First-principles data

1. TiHfCP (space group P4/mmm): LDA formation energy -0.72 eV/atom
2. Ca2MgP2 (space group Pnma): r²SCAN+rVV10 formation energy -1.24 eV/atom
3. SrRh3Sn2 (space group P6/mmm): r2SCAN formation energy -0.60 eV/atom
4. ScRhPd6 (space group Fm-3m): PBE formation energy -0.41 eV/atom